Computed values

r²SCAN gives YScNi (P2$_{1}$/m) a shear modulus of elasticity of 19 GPa and a Young's modulus of 52 GPa.

r²SCAN predicts that Sr$_{5}$Mg$_{4}$In$_{4}$ (I4/m) has a shear modulus of elasticity of 9.6 GPa, a Young's modulus of 26.1 GPa, a Poisson's coefficient ν of 0.35, a calculated density of 3.94 g/cc, an inverse volume compressibility of 29.4 GPa and a universal anisotropy index (5G_V/G$_{R}$ + K$_{V}$/K$_{R}$ − 6) of 21.

r²SCAN gives CaLaGa$_{3}$ (Cmcm) a shear modulus of elasticity of 42 GPa and a Young's modulus of 101 GPa.

r²SCAN gives Y$_{3}$Co$_{2}$Pt (P4/mmm) a shear modulus of elasticity of 50.2 GPa, a Young's modulus of 127 GPa, a Poisson's coefficient ν of 0.26, a calculated density of 8.00 g/cc, an inverse volume compressibility of 89.6 GPa and a universal anisotropy index (5G_V/G$_{R}$ + K$_{V}$/K$_{R}$ − 6) of 0.05.

r²SCAN gives Ba$_{12}$Pd$_{6}$Bi (Im-3) a shear modulus of elasticity of 10.6 GPa, a Young's modulus of 26.7 GPa, a Poisson's coefficient ν of 0.26, a calculated density of 5.56 g/cc, an inverse volume compressibility of 18.4 GPa and a universal anisotropy index (5G_V/G$_{R}$ + K$_{V}$/K$_{R}$ − 6) of 0.28.

r²SCAN gives Ba$_{3}$Y$_{2}$O$_{6}$ (I4/mmm) a shear modulus of elasticity of 37.5 GPa, a Young's modulus of 98.9 GPa, a Poisson's coefficient ν of 0.32, a calculated density of 5.54 g/cc, an inverse volume compressibility of 90.7 GPa and a universal anisotropy index (5G_V/G$_{R}$ + K$_{V}$/K$_{R}$ − 6) of 0.67.

r²SCAN predicts that Ni$_{2}$HfSn (P6$_{3}$/mmc) has a shear modulus of elasticity of 76.9 GPa, a Young's modulus of 200 GPa, a Poisson's coefficient ν of 0.30, a calculated density of 11 g/cc, an inverse volume compressibility of 165 GPa and a universal anisotropy index (5G_V/G$_{R}$ + K$_{V}$/K$_{R}$ − 6) of 0.03. In the lab, Ni2HfSn (AlCu2Mn type, Fm-3m) shows a density of 11.35 g/cm³ (powder, X-ray density).

r²SCAN gives Y2Rh3GaSi4 (P-4m2) a shear modulus of elasticity of 43.6 GPa, a Young's modulus of 119 GPa, a Poisson's coefficient ν of 0.37, a calculated density of 6.65 g/cc, an inverse volume compressibility of 148 GPa and a universal anisotropy index (5G_V/G$_{R}$ + K$_{V}$/K$_{R}$ − 6) of 0.50.

r²SCAN predicts that Rb5InPb8 (R-3m) has a shear modulus of elasticity of 7.0 GPa, a Young's modulus of 18.2 GPa, a Poisson's coefficient ν of 0.29, a calculated density of 6.48 g/cc, an inverse volume compressibility of 14.7 GPa and a universal anisotropy index (5G_V/G$_{R}$ + K$_{V}$/K$_{R}$ − 6) of 1.5.

r²SCAN predicts that Li2NbO3 (Immm) has a shear modulus of elasticity of 101 GPa, a Young's modulus of 247 GPa, a Poisson's coefficient ν of 0.22, a calculated density of 4.69 g/cc, an inverse volume compressibility of 138 GPa and a universal anisotropy index (5G_V/G$_{R}$ + K$_{V}$/K$_{R}$ − 6) of 0.89.

r2SCAN+rVV10 predicts that Ruddlesden-Popper Ba$_{2}$ZrS$_{4}$ has a shear modulus of elasticity of 32.1 GPa, a Young's modulus of 82.2 GPa, a Poisson's coefficient ν of 0.28, a calculated density of 4.23 g/cc, an inverse volume compressibility of 62.5 GPa and a universal anisotropy index (5G_V/G$_{R}$ + K$_{V}$/K$_{R}$ − 6) of 0.63.

r²SCAN gives ordered Ga$_{0.25}$Al$_{0.75}$As (P-43m) a shear modulus of elasticity of 45 GPa and a Young's modulus of 113 GPa.

r2SCAN+rVV10 predicts that C$_{11}$H$_{21}$NO$_{4}$ (P2$_{1}$) has a shear modulus of elasticity of 7.4 GPa, a Young's modulus of 18.6 GPa, a Poisson's coefficient ν of 0.26, a calculated density of 1.35 g/cc, an inverse volume compressibility of 12.7 GPa and a universal anisotropy index (5G_V/G$_{R}$ + K$_{V}$/K$_{R}$ − 6) of 0.73.

r2SCAN+rVV10 gives Sr3In2P4 (C2/c) a shear modulus of elasticity of 29.1 GPa, a Young's modulus of 73.5 GPa, a Poisson's coefficient ν of 0.26, a calculated density of 4.22 g/cc, an inverse volume compressibility of 50.3 GPa and a universal anisotropy index (5G_V/G$_{R}$ + K$_{V}$/K$_{R}$ − 6) of 0.56. When Sr3In2P4 (orthorhombic, Pnnm) is measured, the density is 4.28 g/cm³ (X-ray density).

r2SCAN+rVV10 predicts that C16H14CdN4O2Se2 (P21/c) has a shear modulus of elasticity of 5.1 GPa, a Young's modulus of 13.2 GPa, a Poisson's coefficient ν of 0.31, a calculated density of 2.08 g/cc, an inverse volume compressibility of 10.1 GPa and a universal anisotropy index (5G_V/G$_{R}$ + K$_{V}$/K$_{R}$ − 6) of 5.5.

r2SCAN+rVV10 predicts that (OF2)(PF5) (P21) has a shear modulus of elasticity of 5 GPa and a Young's modulus of 12 GPa.

r2SCAN+rVV10 predicts that cubic ZrW$_{2}$O$_{8}$ (P2$_{1}$3) has a shear modulus of elasticity of 31 GPa and a Young's modulus of 85 GPa.

r2SCAN+rVV10 predicts that Sr$_{8}$Bi$_{5}$I (I-4) has a shear modulus of elasticity of 19 GPa and a Young's modulus of 48 GPa.

r²SCAN predicts that Ca2AuIn8 (P4/mmm) has a shear modulus of elasticity of 20 GPa and a Young's modulus of 52 GPa.

r²SCAN predicts that Zn$_{3}$ScGaO$_{6}$ (R3m) has a shear modulus of elasticity of 57.8 GPa, a Young's modulus of 156 GPa, a Poisson's coefficient ν of 0.35, a calculated density of 5.35 g/cc, an inverse volume compressibility of 171 GPa and a universal anisotropy index (5G_V/G$_{R}$ + K$_{V}$/K$_{R}$ − 6) of 0.20.

r2SCAN+U gives Co$_{2}$ScSnO$_{6}$ (R3) a shear modulus of elasticity of 81.7 GPa, a Young's modulus of 214 GPa, a Poisson's coefficient ν of 0.31, a calculated density of 5.85 g/cc, an inverse volume compressibility of 184 GPa and a universal anisotropy index (5G_V/G$_{R}$ + K$_{V}$/K$_{R}$ − 6) of 0.06.

r²SCAN gives Mg$_{4}$RhCu (P4/mmm) a shear modulus of elasticity of 46.4 GPa, a Young's modulus of 113 GPa, a Poisson's coefficient ν of 0.22, a calculated density of 4.26 g/cc, an inverse volume compressibility of 64.0 GPa and a universal anisotropy index (5G_V/G$_{R}$ + K$_{V}$/K$_{R}$ − 6) of 1.1.

r2SCAN+rVV10 gives SrMg2BiSb (P3m1) a shear modulus of elasticity of 27.9 GPa, a Young's modulus of 68.0 GPa, a Poisson's coefficient ν of 0.22, a calculated density of 5.03 g/cc, an inverse volume compressibility of 40.3 GPa and a universal anisotropy index (5G_V/G$_{R}$ + K$_{V}$/K$_{R}$ − 6) of 0.18.

r²SCAN gives Sr$_{2}$PtAg$_{3}$ (Cm) a shear modulus of elasticity of 19.6 GPa, a Young's modulus of 53.0 GPa, a Poisson's coefficient ν of 0.35, a calculated density of 7.90 g/cc, an inverse volume compressibility of 57.3 GPa and a universal anisotropy index (5G_V/G$_{R}$ + K$_{V}$/K$_{R}$ − 6) of 1.0.

r²SCAN predicts that Heusler LiNi$_{2}$Ge (Fm-3m) has a shear modulus of elasticity of 44.7 GPa, a Young's modulus of 122 GPa, a Poisson's coefficient ν of 0.36, a calculated density of 7.38 g/cc, an inverse volume compressibility of 148 GPa and a universal anisotropy index (5G_V/G$_{R}$ + K$_{V}$/K$_{R}$ − 6) of 13.

r2SCAN+U predicts that CaMnF$_{4}$ (I4/mcm) has a shear modulus of elasticity of 29.7 GPa, a Young's modulus of 78.0 GPa, a Poisson's coefficient ν of 0.31, a calculated density of 3.73 g/cc, an inverse volume compressibility of 69.9 GPa and a universal anisotropy index (5G_V/G$_{R}$ + K$_{V}$/K$_{R}$ − 6) of 2.7.

r²SCAN predicts that CaMg$_{5}$Se$_{6}$ (C2/m) has a shear modulus of elasticity of 42.3 GPa, a Young's modulus of 104 GPa, a Poisson's coefficient ν of 0.23, a calculated density of 4.10 g/cc, an inverse volume compressibility of 62.9 GPa and a universal anisotropy index (5G_V/G$_{R}$ + K$_{V}$/K$_{R}$ − 6) of 0.00.

r²SCAN predicts that YMoB$_{4}$ (Pbam) has a shear modulus of elasticity of 200 GPa, a Young's modulus of 460 GPa, a Poisson's coefficient ν of 0.15, a calculated density of 5.96 g/cc, an inverse volume compressibility of 221 GPa and a universal anisotropy index (5G_V/G$_{R}$ + K$_{V}$/K$_{R}$ − 6) of 0.04.

r²SCAN predicts that In$_{3}$MoO$_{6}$ (Ia-3) has a shear modulus of elasticity of 65 GPa and a Young's modulus of 174 GPa.

r²SCAN gives ordered LaGa$_{1.5}$Al$_{0.5}$N$_{3}$ (P1) a shear modulus of elasticity of 64 GPa and a Young's modulus of 168 GPa.

r²SCAN predicts that CaAl2C2 (P-3m1) has a shear modulus of elasticity of 117 GPa, a Young's modulus of 271 GPa, a Poisson's coefficient ν of 0.16, a calculated density of 3.02 g/cc, an inverse volume compressibility of 132 GPa and a universal anisotropy index (5G_V/G$_{R}$ + K$_{V}$/K$_{R}$ − 6) of 0.16.

r²SCAN predicts that Ba$_{12}$Pd$_{6}$Sn (Im-3) has a shear modulus of elasticity of 10.6 GPa, a Young's modulus of 26.6 GPa, a Poisson's coefficient ν of 0.26, a calculated density of 5.40 g/cc, an inverse volume compressibility of 18.4 GPa and a universal anisotropy index (5G_V/G$_{R}$ + K$_{V}$/K$_{R}$ − 6) of 0.28.